Task: estimate the TM result for trigonal SrAs$_{2}$S$_{6}$ (P-31m).
Answer: volume of the conventional unit cell (Z = 1) 208.6 Å³ and volume per atom 23.18 Å³

Task: estimate the r2SCAN result for trigonal PtTeSe (P3m1).
Answer: unit cell volume (Z = 1) 71.15 Å³

Task: estimate the PBEsol result for tetragonal MnSnAl (P4$_{2}$/mmc).
Answer: unit-cell volume 105.8 Å³ and number of formula units Z 2

Q: What does PBE+D3 give for CeCo₃B₂ (P6/mmm, #191)?
A: The conventional cell volume (6 atoms) is 64.44 Å³.

Task: estimate the PET-OMAD-S+D3(BJ) (machine-learned potential) result for Li2TiMoO6 (R3).
Answer: unit cell volume (hexagonal axes) 290.4 Å³ and number of atoms in the cell 30

Q: What does HSE06 give for orthorhombic Zr$_{2}$Al (Cmcm)?
A: The cell volume (12 atoms) is 248.5 Å³ and the volume per atom is 20.71 Å³.

Task: estimate the r2SCAN result for trigonal Ti$_{2}$NbAu$_{2}$B$_{4}$ (P-3m1).
Answer: volume of the conventional unit cell 106.3 Å³ and number of formula units Z 1

Task: estimate the PBE result for vacancy-ordered double perovskite Cs$_{2}$SnCl$_{6}$.
Answer: volume of the unit cell (Z = 4) 1237 Å³ and volume per atom 34.37 Å³